Computed values

Fm-3m Cs2TeCl6(100) on Cmce Bi2TeO6(010) was studied in r2SCAN+rVV10 with HSE06 band edges, where its VBM of Cs2TeCl6 relative to Bi2TeO6 equals 0.10 eV and its CBM of Cs2TeCl6 relative to Bi2TeO6 equals 0.32 eV.
rubidium zinc titanium chloride (RbZnTiCl6) in No. 5 was studied in r2SCAN+U+rVV10, where its formation energy relative to the convex hull equals 32 meV/atom and its mass density equals 2.71 g/cc.
Within r2SCAN+rVV10, ordered SrTe0.2Se0.8 in No. 87 (at T = 300 K) is found to have a third- to second-order force ratio F3/F2 in percent at classical thermal displacements of 19, a percent 4-phonon contribution to τ⁻¹ of heat-carrying phonons of 14 and a coherences' conductivity κC as a percentage of total lattice thermal conductivity of 3.
barium magnesium oxide (Ba2MgO3) in No. 15 was studied in DFT-r2SCAN, where its magnetic moment equals 0.00 μB per atom.
Within DFT-r2SCAN, a Nb3Pt gate electrode on a-Al2O3 (remark: a learned potential made the glass) is found to have a Φm of the separated electrode of 3.868 eV and a rigid work of separation of 2.732 J/m^2.
PoGa2S4 in I4/m (+3.6% biaxial strain in the (001) plane) was studied in vdW-DF-cx, where its elastic strain energy equals 7.262 meV/atom and its half-trace of the in-plane stress tensor (compression negative) equals 1.408 GPa.
Within DFT-HSE06, copper indium selenide (Cu5In17Se28) in No. 1 is found to have a computed smallest direct gap of 0.32 eV.
Within DFT-r2SCAN, iron aluminum germanide (FeAl2Ge) in No. 194 (remark: the magnetic order is undecided) is found to have a max. atomic moment of 0.14 Bohr magnetons, a magnetisation μ0M of 0.03 T, a modulus of the electron spin polarization P(EF) of 19 % and an energy of the lowest non-ferromagnetic order relative to the ferromagnetic state of 1 meV per magnetic atom.
Within an estimate of Ce³⁺'s light (r2SCAN+U ΔSCF and a learned potential's force constants, scaled to measurement), CaHf(PO4)2 in C2/m is found to have an estimated Eem (Ce³⁺, 5d→4f) of 3.96 eV.
a-(Al2O3)0.361(TiO2)0.639 was studied in r2SCAN+rVV10 (remark: a learned potential made the glass), where its ρ equals 3.53 g/cc.
Ti2Am3NaSb2O14 in No. 12 was studied in DFT-r2SCAN, where its formation energy relative to the convex hull equals 0.0 meV/atom, its E_coh equals 5.59 eV per atom, its mass density equals 7.91 g/cc and its ΔHf (incl. SOC) equals -2.778 eV per atom.
rhombohedral RbHoS2 (10-11) covered by tetragonal Cu2HgGeS4 (110) was studied in r2SCAN+rVV10, where its work of separation equals 0.626 J/m^2, its smallest cross-interface atomic separation equals 2.16 Å and its interface dipole (ID) equals 2.05 eV.
sodium strontium tantalum sulfide (NaSr3TaS6) in No. 167 was studied in r2SCAN shifted to the HSE06 gap, where its n∞ equals 2.53, its optical dielectric constant equals 6.39, its n(589 nm) equals 3.04, its double refraction at long wavelengths equals 0.087, its birefringence value (Δn) at λ = 589 nm equals 0.317 and its absorption threshold for vertical transitions at α = 1 μm⁻¹ equals 2.20 eV.
barium platinum oxide (Ba2PtO3) in No. 71 was studied in HSE06 + SOC, where its undoped thermopower at 900 K with ∇T along a equals -666 uV/K, its intrinsic b-axis thermopower at 900 K equals -669 uV/K and its c-axis Seebeck coefficient αc (undoped, T = 900 K) equals -1038 uV/K.
Within r2SCAN+rVV10, tin bismuth arsenide (SnBiAs2) in No. 160 is found to have an interband ε2 averaged over 800–2500 nm of 27.
barium antimonide (BaSb3) in No. 12 was studied in HSE06 + SOC, where its 300 K thermoelectric power (TEP) without doping equals 6 uV/K, its 600 K thermoelectric power (TEP) without doping equals 4 uV/K and its 900 K thermoelectric power (TEP) without doping equals -5 uV/K.